PBEsol run on SiO2: α-quartz with 2 B and 3 O added, in charge state −2, structure 92f4a6 finished: energy referenced to the starting point = -2.33 eV
PBEsol run on Si: the Si(001) surface with 2 Sn and 2 H added, structure a56aaf finished: energy referenced to the starting point = -3.00 eV
DFT-r2SCAN run on MoS2: monolayer MoS2 with 1 C and 1 H added, and 3 S removed, structure 6b48bc finished: energy referenced to the starting point = 0.47 eV
DFT-r2SCAN run on AlN: AlN with 1 C, 2 Sc and 1 H added, and 2 Al and 1 N removed, in charge state +1, structure 220cf9 finished: energy referenced to the starting point = -0.97 eV
PBEsol run on (0001) surface of ruthenium after addition of 3 N and 3 H and removal of 1 Ru (geometry 618635) finished: energy referenced to the starting point = -0.26 eV
DFT-r2SCAN run on HfO2: monoclinic HfO2 with 1 C and 4 H added, in charge state +2, structure df7f60 finished: energy referenced to the starting point = -5.55 eV
DFT-r2SCAN run on GaAs: the GaAs(110) surface with 1 O, 1 S and 2 H added, structure 5390f5 finished: energy referenced to the starting point = -0.39 eV
DFT-r2SCAN run on InSe: monolayer InSe with 1 F and 2 O added, structure 0bca78 finished: energy referenced to the starting point = -5.87 eV
DFT-r2SCAN run on GaN: GaN with 2 Mg, 1 O and 2 H added, and 2 Ga and 1 N removed, in charge state −1, structure 53898b finished: energy referenced to the starting point = -2.89 eV
PBEsol run on Al2O3: α-Al2O3 with 1 C, 1 N and 1 H added, and 1 Al removed, in charge state −1, structure 54f6ea finished: energy referenced to the starting point = -7.89 eV